Computed values

When YNi2InO7 (P4122) is calculated with r2SCAN+U, the total magnetic moment is 0.00 μB per formula unit.
We ran r2SCAN meta-GGA on CuSeO3·2H2O (P212121) and found that its total magnetic moment is 0.00 μB per formula unit.
We ran r2SCAN meta-GGA on trigonal Fe2Si (diiron silicide) (P-3m1, No. 164) and found that its total magnetic moment is 3.9 μB per formula unit.
We ran r2SCAN+U on monoclinic LiMnCrO4 (P2/m, No. 10) and found that its total magnetic moment is 0.00 μB per formula unit.
We ran r2SCANh on InPaO4 (P2/c) and found that its total magnetic moment is 0.00 μB per formula unit.
We ran AM05 on Co4PtPd2Ni3 (P4mm) (remark: another spin order may be lower) and found that its total magnetic moment is 9.91 μB per formula unit.
When monoclinic NiMnIn2O6 (P21/c, No. 14) is calculated with r2SCAN+U, the total magnetic moment is 5.0 μB per formula unit.
We ran r2SCAN meta-GGA on CaTiOF4 (C2/c) and found that its total magnetic moment is 0.00 μB per formula unit.
When hexagonal Ni3Si (trinickel silicide) (P63/mmc, No. 194) is calculated with r2SCAN meta-GGA, the total magnetic moment is 0.00 μB per formula unit.
We ran LDA (VWN) on tetragonal CrCoPt2 (P4/mmm, No. 123) (remark: doubtful) and found that its total magnetic moment is 1.17 μB per formula unit.
We ran r2SCAN meta-GGA on hexagonal Nb5Rh3 (P63/mcm, No. 193) and found that its total magnetic moment is 0.00 μB per formula unit.
We ran r2SCAN+rVV10 on rhombohedral ScIrS3 (R-3m, No. 166) and found that its total magnetic moment is 0.00 μB per formula unit.